DFT results

| Crystal | Symmetry | System | Theory | Remark | Result | observed |
|---|---|---|---|---|---|---|
| K2SrInCl5 | Cmc2_1 | - | r2SCAN+rVV10 | - | In NQCC (absolute value) 97.8 MHz; In NQR frequency ν_NQR (highest line) 15.3 MHz | - |
| Ca6Pd5Cu | Immm | - | r²SCAN | - | 4d orbital population per Pd atom (occupied states) 9.7; occupied Pd 4d band center relative to the Fermi level -2.71 eV; 3d orbital population per Cu atom (occupied states) 9.9; occupied Cu 3d band center relative to the Fermi level -2.73 eV | - |
| PdSe | P4_2/m | - | r²SCAN | - | K/μ 4.17; P-wave velocity V_P 4.22 km s⁻¹; speed of sound (transverse waves) 1.80 km s⁻¹; average speed of sound 2.03 km s⁻¹; Debye characteristic temperature 223 K; minimum lattice thermal conductivity 0.59 W/m·K | - |
| Ni6SiTe2 | I4mm | - | r2SCAN+rVV10 | the magnetic order is undecided | magnetic moment 0.03 μ_B/atom | - |
| Mg2Cd3Se5 | I-4m2 | Li at the Cd position (Li_Cd), site 4e, (x, y, z) = (0, 0, 0.2), μ limit with the lowest defect E_form | r2SCAN+rVV10 with HSE06 band edges | further charges may be stable | formation energy at the VBM for charge state +1 1.11 eV; formation energy at the VBM for charge state 0 1.08 eV; formation energy at the VBM for charge state -1 1.51 eV | - |
| BiSn4Te5 | I4/m | - | r2SCAN+rVV10 | - | Bi-6s N(E_F) per eV per Bi atom 0.006; Bi-6p N(E_F) per eV per Bi atom 1.48; Sn-5s N(E_F) per eV per Sn atom 0.014; Sn-5p N(E_F) per eV per Sn atom 0.56; Te-5s N(E_F) per eV per Te atom 0.073; Te-5p N(E_F) per eV per Te atom 0.085 | - |
| Ir3Si7 | Im-3m | - | r²SCAN | - | atomization energy per atom with SOC 5.63 eV atom⁻¹ | - |
| Cs2MnCl2F2 | I4/mmm | - | r2SCAN+U+rVV10 | - | nearest-neighbour bond length d(Mn–F) 2.32 Å; nearest-neighbour bond length d(Mn–Cl) 2.47 Å; nearest-neighbour bond length d(Cs–F) 3.09 Å | - |
| NbRhPt3 | - | (001) film, thickness ≈ 8 Å, indexed as {110} in the underlying tetragonal cell, Ta substituted for the outermost Nb | GGA-PBEsol | - | mean nearest-neighbour (NN) spacing 2.632 Å; distance between the outermost atomic planes 5.724 Å; shortest interatomic distance between a substituted site and the remainder of the film 2.603 Å | - |
| BaSn2S3 | P21/m | - | r2SCAN+rVV10 | - | shear modulus 21.8 GPa; Young's modulus 54.2 GPa; Poisson's ratio (μ) 0.24; crystal density 4.84 g cm⁻³; K 35.0 GPa; universal anisotropy index A^U 0.40 | BaSn2S3 (β, orthorhombic): density = 5.055 g/cm³ (powder, calculated from X-ray cell) |
| δ′-SrSiO3 | P2_1/c | holes | r2SCAN + spin-orbit coupling | The holes are so heavy that they may hop rather than move in bands, which the calculation assumes | thermopower at 900 K for a doping level of 1e+18 cm⁻³ 795 μV/K; thermopower at 900 K for a doping level of 1e+19 cm⁻³ 597 μV/K; thermopower at 900 K for a doping level of 1e+20 cm⁻³ 398 μV/K; thermopower at 900 K for a doping level of 1e+21 cm⁻³ 195 μV/K | - |
| wurtzite HgSe | P6_3mc | - | CAM-B3LYP | - | theoretical smallest valence-to-conduction band gap at the same k-point 2.049 eV | HgSe (F-43m): band gap = 0.0 eV (zero-gap material) |
| C15H15NO6S | P-1 | - | r2SCAN+rVV10 | - | 2p orbital population per N atom (occupied states) 3.7; nitrogen 2p band centre (filled states only, valence band top at zero) -5.44 eV; 3p orbital population per S atom (occupied states) 1.5; sulfur 3p band centre (filled states only, valence band top at zero) -7.14 eV | - |
| Sc2Ru2In | Immm | - | r²SCAN | - | ε_1 at 633 nm -1.3; imaginary dielectric function ε_2(633 nm) 22 | - |
| SrBeAsF | P4/nmm | - | r²SCAN | - | V_zz(F) 1.70 ×10²¹ V/m²; F quadrupolar asymmetry parameter η_Q 0.00 | - |
| Mg2BrCl3 | R-3m | vacant Mg site (Va_Mg), lattice site 3a (0 0 0), growth environment most favourable for its incorporation | r2SCAN+rVV10 with HSE06 band edges | - | defect formation energy at mid-gap 1.78 eV | - |
| Ti4Ga3Hg | I4/mmm | - | GGA-PBEsol | without LO-TO splitting | top zone-centre optical mode 307 cm⁻¹ | - |
| Zr2CS MAX phase | P63/mmc | - | GGA-PBEsol | - | magnetic moment 0.00 μ_B/atom | - |
| Ca3Pt4Ge4 | Immm | - | r²SCAN | - | ρλ along the worst axis 26.3 ×10⁻¹⁶ Ω m² | - |
| P63/mmc Ti2AlC(0001) on Fm-3m Rb2Se(111) | - | - | r2SCAN+rVV10 | - | minimum distance across the interface d_min 2.64 Å; interface dipole Δ 3.56 eV | - |
| SiC2F8 | C2 | - | optB86b-vdW | - | crystal density 2.14 g cm⁻³; decomposition energy ΔE_d (compound minus competing phases) 404 meV/atom | - |
| BaAuGa2Sn | Imm2 | - | r²SCAN | - | mean Bader atomic volume of barium 26.5 Å3; mean Bader atomic volume of gold 28.0 Å3; mean Bader atomic volume of gallium 21.0 Å3; mean Bader atomic volume of tin 25.9 Å3 | - |
| Mg2TiSnO6 | R3 | - | r2SCAN+D3(BJ) | - | direction-averaged hole mass m_h (harmonic mean) 1.687 m_0; highest zone-center phonon frequency of the computed cell 692.2 cm⁻¹ | - |
| RbAuF4 | I4/mcm | - | r²SCAN | - | average on-site force constant of Rb 43 N/m; average on-site force constant of Au 582 N/m; average on-site force constant of F 140 N/m | - |